SrLa3MgAlO8 [Amm2] by DFT (r2SCAN) -> average volume of strontium atoms by Bader partitioning 15.7 Å3, average volume of lanthanum atoms by Bader partitioning 17.9 Å3, average volume of magnesium atoms by Bader partitioning 4.2 Å3, average volume of aluminum atoms by Bader partitioning 3.1 Å3, average volume of oxygen atoms by Bader partitioning 13.4 Å3
GaAu3Sr [P63/mmc, #194] by DFT (r2SCAN) -> average volume of strontium atoms by Bader partitioning 18.2 Å3, average volume of gold atoms by Bader partitioning 26.2 Å3, average volume of gallium atoms by Bader partitioning 13.2 Å3